Computed values

crystal  symmetry  system  functional  SOC-corrected G₀W₀ bandgap (HSE06 starting point) [eV]  energy separation between spin-up and spin-down conduction band minima from one-shot GW on HSE06 with spin-orbit interaction [eV]  onset of unoccupied d states measured from EC (G0W0+SOC, HSE06 starting point) [eV]
Mn3MoO6  R3  start: HSE06  spin-polarised G0W0 from HSE06 (with r2SCAN+U's spin-orbit coupling added)  2.16  0.15  0.00